HSE06 hybrid DFT run on BiAlCsH (#156) (remark: doubtful) finished: hole mass (harmonic mean over directions) = 0.143 m_e